Tl2(OH)Cl in P21/m by r2SCAN+rVV10 -> energy above hull 16 meV/atom, cohesive energy 3.24 eV/atom, density 7.41 g/cm³, formation energy with spin-orbit coupling -0.938 eV/atom